First-principles data

ordered ZnSe0.875S0.125 in F-43m, Li_{Zn} defect, Wyckoff site 16e at 0.62, 0.62, 0.62, growth conditions giving the lowest defect formation energy / r2SCAN with HSE06 band edges / defect formation energy at mid-gap: -0.12 eV
Ag2S4SiSn in Pmn2_1 / HSE / electronic contribution to the dielectric constant: 6.69 / index of refraction (n): 2.59 / birefringence δ: 0.388 / below-bandgap Fresnel reflectance: 0.196 / clamped-ion polarisability: 28.5 Å³ per formula unit
Mg3Zr5 in Pmm2 / r²SCAN / B0: 68 GPa
CaCu6MnTc8O24 in R3 / r2SCAN+U+rVV10 / calculated density: 6.54 g cm⁻³ / E_hull (compound itself excluded from the hull): 26 meV/atom